First-principles data

monoclinic La2SiO5 was studied in r2SCAN, where its pressure coefficient of the highest-frequency mode equals 2.4 cm-1/GPa, its −∂ln ν/∂ln V for the topmost phonon mode equals 0.21 and its bulk modulus equals 88 GPa.
Within r2SCAN, orthorhombic SrBiO2Br [Cmcm, no. 63] is found to have a pressure coefficient of the highest-frequency mode of 4.8 cm-1/GPa, a −∂ln ν/∂ln V for the topmost phonon mode of 0.33, a min. Grüneisen γ (modes ≥ 50 cm-1) of 0.33 and a bulk modulus of 38 GPa.